Computed values

According to r²SCAN, tetragonal Mg3SSe2 (space group I-4m2, tetragonal) has a volume of the conventional unit cell of 299.1 Å³ and a number of formula units Z of 2. According to r2SCAN+rVV10, orthorhombic arsenic trichloride (space group P212121, orthorhombic) has a volume of the unit cell of 438.1 Å³ and a number of formula units Z of 4. At the MACE-MPA-0+D3(BJ) (machine-learned potential) level, rhombohedral Bi3AsSe6 (space group R3m, rhombohedral) shows a unit cell volume (hexagonal axes) of 801.2 Å³, a number of formula units Z of 3 and a volume per atom of 26.71 Å³. According to PET-MAD-S 1.6+D3(BJ) (machine-learned potential), monoclinic GaAlIn3BP6 (space group Cm, monoclinic) has a unit cell volume of 501.5 Å³, a number of atoms in the cell of 24 and a volume per atom of 20.90 Å³. According to r²SCAN, tetragonal V4CoIr5 (space group P4/mmm, tetragonal) has a volume of the conventional unit cell of 134.9 Å³ and a number of formula units Z of 1. At the r²SCAN level, monoclinic Mg2Pd3Sb (space group C2/m, monoclinic) shows a cell volume (12 atoms) of 198.7 Å³. According to GGA-PBEsol, calcite-type iron carbonate has a unit cell volume (hexagonal axes) of 281.8 Å³ and a number of formula units Z of 6. At the r²SCAN level, tetragonal Pd2RhAl (space group P4/mmm, tetragonal) shows a unit cell volume of 56.86 Å³ and a number of formula units Z of 1. According to r2SCAN+rVV10, alpha-lanthanum metaborate has a volume of the conventional unit cell (40 atoms) of 417.6 Å³. At the r²SCAN level, KRh2O4 (space group Pm) shows a conventional cell volume (7 atoms) of 100.5 Å³ and a volume per atom of 14.36 Å³. According to r2SCAN+rVV10, rhombohedral Ni2Mn3V3O12 (space group R3, rhombohedral) has a cell volume (hexagonal axes, 60 atoms) of 586.8 Å³. According to GGA-PBEsol, In2Ga3Sb5 (space group I-4m2) has a volume of the conventional unit cell of 618.3 Å³ and a number of formula units Z of 2. According to r²SCAN, rhombohedral Hf2Si3C3Sn2 (space group R3m, rhombohedral) has a unit-cell volume (hexagonal axes, Z = 3) of 490.5 Å³ and a volume per atom of 16.35 Å³. At the rVV10 level, monoclinic PNO2F6 (space group C2/m, monoclinic) (remark: doubtful: two programs disagree under rVV10) shows a cell volume V of 237.6 Å³, a number of atoms in the cell of 20 and a volume per atom of 11.88 Å³. At the RPBE level, γ′-Fe3PdN shows a unit cell volume of 59.97 Å³ and a number of atoms in the cell of 5. According to LAK, argyrodite (Ag8GeS6) has a unit cell volume of 1319 Å³ and a number of atoms in the cell of 60. According to r²SCAN, tetragonal BaIrAuGa2 (space group P4/mmm, tetragonal) has a volume of the conventional unit cell (Z = 1) of 121.6 Å³. At the PET-MAD-S 1.6 (machine-learned potential) level, trigonal LiLuSeTe (space group P3m1, trigonal) shows a unit cell volume (4 atoms) of 108.1 Å³ and a volume per atom of 27.02 Å³. According to HSE03, TaTiVCu (space group Ama2) has a volume of the conventional unit cell (16 atoms) of 238.9 Å³. At the GGA-PBEsol level, cubic Sc3FeSn (space group Pm-3m, cubic) shows a unit cell volume (5 atoms) of 105.8 Å³ and a volume per atom of 21.16 Å³. According to r²SCAN, CaAl2ThO6 (space group Pmc21) has a conventional cell volume of 211.0 Å³ and a number of formula units Z of 2. At the GGA-PBE level, orthorhombic YCo2 (space group Cmcm, orthorhombic) shows a volume of the unit cell (Z = 4) of 198.1 Å³ and a volume per atom of 16.51 Å³. At the r2SCAN+rVV10 level, rhombohedral Pb2Al2Sb2Te3 (space group R-3m, rhombohedral) shows a unit cell volume (hexagonal axes) of 898.6 Å³ and a number of atoms in the cell of 27. At the SevenNet-l3i5 (machine-learned potential) level, Tl2Ti2O7 (space group C2/m) shows a cell volume (Z = 2) of 333.2 Å³ and a volume per atom of 15.14 Å³. At the r²SCAN level, cubic ScCuC (space group F-43m, cubic) shows a cell volume (Z = 4) of 148.2 Å³. According to r2SCAN+D3(BJ), triclinic C14H4Te12 (space group P-1, triclinic) has a unit cell volume (30 atoms) of 626.1 Å³. At the mBEEF level, tetragonal Mo4WRu3 (space group P4/mmm, tetragonal) shows a volume of the conventional unit cell of 118.3 Å³ and a number of formula units Z of 1. At the HSE level, cubic K6MgSi8 (space group Pa-3, cubic) shows a unit-cell volume of 2040 Å³ and a number of formula units Z of 4. According to vdW-DF-cx, monoclinic SrLi2Y3S6 (space group C2/m, monoclinic) has a unit cell volume (24 atoms) of 514.5 Å³ and a volume per atom of 21.44 Å³. According to r²SCAN, MgCdO2 (space group R3m) has a volume of the conventional unit cell (hexagonal axes) of 168.2 Å³, a number of formula units Z of 3 and a volume per atom of 14.02 Å³. According to MACE-MPA-0 (machine-learned potential), rhombohedral Ga4P2AsSb (space group R3m, rhombohedral) has a volume of the unit cell (hexagonal axes, 24 atoms) of 567.1 Å³ and a volume per atom of 23.63 Å³. According to PET-MAD-S 1.6 (machine-learned potential), monoclinic Li3SbSe3S (space group Cm, monoclinic) has a unit cell volume of 388.4 Å³, a number of formula units Z of 2 and a volume per atom of 24.27 Å³.